Ba2SrCaNi (P4/mmm) | r2SCAN | cell volume V (5 atoms) 223.1 Å³ | volume per atom 44.61 Å³